Simulation summary

We ran MACE-MPA-0 (machine-learned potential) on beryllium mercury magnesium telluride (Be3HgMg2Te6) [Cm, #8] and found that its unit cell volume (24 atoms) is 689.7 Å³.
When InGa2B3N3P3 [P31m, #157] is calculated with PBE, the conventional cell volume is 152.2 Å³ and the number of atoms in the cell is 12.